r2SCAN+rVV10 predicts that Fe4 Os3 Ru1 Sn4 Zr4 [P-43m] has a conventional cell volume (16 atoms) of 253.5 Å³.
r²SCAN predicts that Cu1 Nb3 Se6 [P63/mcm] has a conventional cell volume (Z = 2) of 409.4 Å³ and a volume per atom of 20.47 Å³.
WC gives As3 In8 Mg4 Sb1 [Cm] a conventional cell volume of 806.5 Å³ and a number of formula units Z of 2.
r2SCAN+D3(BJ) gives C8H6N2O2Se4 [P-1] a conventional cell volume (22 atoms) of 288.3 Å³ and a volume per atom of 13.11 Å³.
PBE gives Ba2 Eu2 Hf3 O10 [I4/mmm] a conventional cell volume (34 atoms) of 513.1 Å³.
HSE06 gives Ba2 Ni2 Pd2 Sb3 [I-4m2] a conventional cell volume (18 atoms) of 438.3 Å³.
BEEF-vdW predicts that Pd4 Tl3 [R-3] has a conventional cell volume (hexagonal axes, 42 atoms) of 844.6 Å³ and a volume per atom of 20.11 Å³.
PBE gives Al1 La1 Nb2 O8 [C2] a conventional cell volume of 286.2 Å³ and a number of formula units Z of 2.
r2SCAN+rVV10 predicts that NaNiH3 [Pm-3m] has a conventional cell volume of 37.70 Å³, a number of formula units Z of 1 and a volume per atom of 7.540 Å³.
GFN1-xTB (tight binding) predicts that W3NbSe8 [P-6m2] has a conventional cell volume of 223.0 Å³ and a number of atoms in the cell of 12.
r2SCAN+D3(BJ) predicts that N3 Ta1 W2 [Cm] has a conventional cell volume (Z = 2) of 123.3 Å³.
BLYP+D3 gives thortveitite-type lutetium pyrosilicate a conventional cell volume of 284.0 Å³, a number of formula units Z of 2 and a volume per atom of 12.91 Å³.
r²SCAN predicts that HoSc2Fe9 [R-3m] has a conventional cell volume (hexagonal axes, 36 atoms) of 525.6 Å³ and a volume per atom of 14.60 Å³.
r²SCAN predicts that InAl4PAs4 [R3m] has a conventional cell volume (hexagonal axes, 30 atoms) of 702.8 Å³.
r²SCAN gives Lu2InSn3O6 [C2/m] a conventional cell volume of 391.8 Å³ and a number of atoms in the cell of 24.
r2SCAN+U gives Mn1 O4 Rh2 [Fd-3m] a conventional cell volume of 643.4 Å³ and a number of atoms in the cell of 56.
LDA predicts that Al1 As1 In1 P1 [Pmn21] has a conventional cell volume of 187.5 Å³ and a number of formula units Z of 2.
r²SCAN predicts that K2Li14Pb3O14 [Immm] has a conventional cell volume of 735.9 Å³ and a number of atoms in the cell of 66.
PBEsol predicts that Al1 Ga1 In2 Sb4 [P-42m] has a conventional cell volume of 253.3 Å³ and a number of formula units Z of 1.
SCAN+rVV10 predicts that Ba2 Cd1 O6 U1 [Fm-3m] has a conventional cell volume (Z = 4) of 639.3 Å³.
PBE gives Al1 B5 N6 [R3] a conventional cell volume (hexagonal axes, Z = 3) of 240.5 Å³.
HSE12 gives Au6 Bi1 In5 [R32] a conventional cell volume (hexagonal axes, 36 atoms) of 825.4 Å³.
r²SCAN predicts that ZrPtSi [P-62m] has a conventional cell volume (Z = 3) of 147.8 Å³ and a volume per atom of 16.42 Å³.
r2SCAN+rVV10 gives Au3 Sn2 [R-3m] a conventional cell volume (hexagonal axes, Z = 3) of 329.1 Å³.